Simulation summary

Calculations on Mg3Se5TeZn3 (P3m1, No. 156) with SevenNet-l3i5 (machine-learned potential) yield an average volume per atom of 26.5 Å³/atom.
With r2SCAN, we obtain for the calcium manganese aluminum selenide Ca2MnAlSe5 (Cmc21, No. 36) a g(EF) of 0.19 per eV per atom.
Calculations on the manganese rhenium fluoride MnReF6 (R-3, No. 148) with r2SCAN+U shifted to the HSE06 gap yield a static refractive index n(0) of 1.58, an ε_inf of 2.49, a real part of the complex refractive index at 589 nm of 1.60, a Δn (long-wavelength limit) of 0.015, a birefringence Δn at 589 nm of 0.017 and an Abbe number Vd of 42.
With r2SCANh, we obtain for the calcium bismuth tantalum oxide CaBiTaO5 (P21, No. 4) a static dielectric constant κ of 25.7.
With r2SCAN, we obtain for the (101) facet of intermetallic FePd3Pt4 (I4/mmm, No. 139) (outermost layer Pt, subsurface Pd, Pt and Pd) a work function Φ of 5.16 eV.
Calculations on the lithium lanthanum tin sulfide LiLa3SnS7 (P63, No. 173) with r2SCAN yield a heat of formation of -1.93 eV atom⁻¹.
With r2SCAN, we obtain for intermetallic Hf2VFe3 (R-3m, No. 166) a magnetization of 0.51 T and a Fermi-level spin polarization of 24 %.
Calculations on the cesium thallium ruthenium chloride Cs2TlRuCl6 (Fm-3m, No. 225) with r2SCAN+rVV10 yield a size of the spin moment per ruthenium atom with spin-orbit interaction included of 0.74 μ_B and a net μ_spin (SOC) of 0.99 μB per formula unit.
With r2SCAN, we obtain for intermetallic YZrFe4 (F-43m, No. 216) a wavelength at the reflectance minimum of 420 nm and a R_min at the reflectivity dip of 48 %.
Calculations on the titanium manganese selenide Ti6MnSe2 (P-62m, No. 189) with r2SCAN yield a net magnetization of 0.27 Bohr magnetons per atom.
Calculations on the yttrium palladium phosphide YPd4P2 (Cmmm, No. 65) with r2SCAN yield a Bader partial charge averaged over Y sites of 1.85 e, a Bader partial charge averaged over Pd sites of -0.28 e and a Bader partial charge averaged over P sites of -0.36 e.
Calculations on intermetallic CaAg2In (Fm-3m, No. 225) (at 1.5 GPa) with PBEsol yield a lowest Γ-point phonon frequency excluding acoustic modes (imaginary reported as negative) of 75.90 cm-1.
Calculations on CuPd(110) on LaB6(111) (calcium hexaboride structure) with r2SCAN+rVV10 yield a W_sep of 2.51 J/m2, a work of adhesion (capped at twice the metal surface energy) of 2.51 J/m2, a contact angle θ of 73 degrees and a vertical distance across the interface of 1.68 Å.
With r2SCAN, we obtain for the (001) surface of KCu4S3 (P4/mmm) (ending in half a plane of K over S) a work function Φ of 1.69 eV.
Calculations on the potassium niobium bromide K2Nb3Br9 (C2/m, No. 12) with r2SCAN+rVV10 yield a splitting of the top two valence bands of 0.78 eV.
Calculations on AtBr2Y2 (C2/m, No. 12) with r2SCAN+rVV10 yield an energy above the ground-state hull of 21 meV/atom, a D_calc of 5.61 g cm⁻³ and a formation energy E_f calculated with spin–orbit coupling (SOC) of -1.476 eV atom⁻¹.
Calculations on BaCo2O8P2 (R-3, No. 148) (at 600 K) with r2SCAN+U yield a median phonon group velocity (heat-carrying modes, minimum-κ direction) of 1.9 km s⁻¹ and a median lifetime of heat-carrying phonons along the direction of lowest thermal conductivity of 4.8 ps.
With r2SCAN+rVV10, we obtain for the strontium calcium zinc selenide SrCa2ZnSe4 (Cmcm, No. 63) an average volume per atom of 25.9 Å³/atom.
Calculations on the calcium silver silicide CaAg4Si2 (Cmmm, No. 65) with r2SCAN yield an elastic shear modulus of 34.8 GPa, an E of 92.2 GPa, a Poisson ratio (ν) of 0.32, a D_calc of 6.75 g cm⁻³, a bulk modulus of elasticity of 86.8 GPa and a universal anisotropy of 0.70.
Calculations on MnCo5 (P-62m) with PBEsol (remark: doubtful) yield a density of states N(E) averaged over approximately EF ± 0.2 eV of 1.207 states/eV per atom, a spin polarization near the Fermi level of -12.42 %, a polycrystalline shear modulus in the Voigt-Reuss-Hill approximation of 137.1 GPa, a VRH-averaged elastic modulus E of 340.4 GPa, an elastic stiffness coefficient c11 of 412.7 GPa and an elastic stiffness coefficient c12 of 137.3 GPa.
Calculations on ordered AgSn0.5Ge0.5S2 (Pmn21, No. 31) with r2SCAN yield a second-order elastic constant C44 of 5.0 GPa, a second-order elastic constant C55 of 14.9 GPa and a second-order elastic constant C66 of 10.5 GPa.
With r2SCAN with spin–orbit coupling, we obtain for holes in Cu3PSe3S (Cm) (remark: The undoped crystal's own electrons and holes change the coefficient by 10 μV/K or more up to 10¹⁹ per cm³ at 600 K and up to 10²⁰ at 900 K, and the second set's often at heavier doping and lower temperature too. Those values, of which some even have their sign reversed, hang on the gap, and on giving electrons and holes the same relaxation time. r2SCAN usually makes a gap too narrow. HSE06 gives these bands a gap of 1.10 eV) a Seebeck coefficient (1e+18 cm⁻³ doping, 900 K) of -3 μV/K, a Seebeck coefficient (1e+19 cm⁻³ doping, 900 K) of 166 μV/K, a Seebeck coefficient (1e+20 cm⁻³ doping, 900 K) of 344 μV/K and a Seebeck coefficient (1e+21 cm⁻³ doping, 900 K) of 184 μV/K.
With r2SCAN, we obtain for Ta2MnRu (Fm-3m) a g(EF) of 0.71 per eV per atom.
Calculations on ordered Hf0.25Ti0.75O2 (R-3m, No. 166) with HSE06 yield a computed Eg^dir of 3.107 eV.
Calculations on AcOBr (actinium oxybromide) (P4/nmm, No. 129) (at 300 K) with r2SCAN yield a median phonon MFP for thermal transport of 19 nm, a median phonon group velocity (heat-carrying modes) of 1.9 km s⁻¹ and a κ-weighted median phonon relaxation time of 11 ps.
Calculations on AlC4NSi4 (Pmn21, No. 31) with r2SCAN yield an average volume per atom of 10.4 Å³/atom.
With r2SCAN, we obtain for intermetallic Mg8RuGa2 (C2/m, No. 12) a compression modulus of 51 GPa.
Calculations on the yttrium titanium oxide Y3TiO (Pm-3m, No. 221) with PBEsol yield a lowest Γ-point phonon frequency excluding acoustic modes (imaginary reported as negative) of 134.8 cm-1.
Calculations on As2O9V3 (P4bm, No. 100) with r2SCAN+U+rVV10 yield a root-mean-square displacement of V along one axis at 298 K of 0.075 Å, a root-mean-square displacement of As along one axis at 298 K of 0.079 Å and a root-mean-square displacement of O along one axis at 298 K of 0.096 Å.
With r2SCAN+rVV10 shifted to the HSE06 gap, we obtain for W3MoTe4Se4 (P3m1) a RI at 589 nm (polarization ⊥ c) of 4.67 and a refractive index for 589 nm light polarised parallel to the c-axis of 3.71.
Calculations on double perovskite barium dysprosium niobate with r2SCAN yield a density-of-states mass of conduction electrons of 5.1 m_e, an effective density of states in the conduction band at 300 K of 2.9e+20 cm^-3, an energy difference between the first and second conduction bands of 0.00 eV, a hole effective mass of 2.2 m_e, a DOS effective mass m*_DOS (holes) of 7.3 m_e and a 300 K effective density of valence-band states NV of 4.9e+20 cm^-3.
With r2SCAN+rVV10, we obtain for the cesium ruthenium chloride Cs3RuCl7 (P4/mbm, No. 127) a net magnetization of 0.00 Bohr magnetons per atom.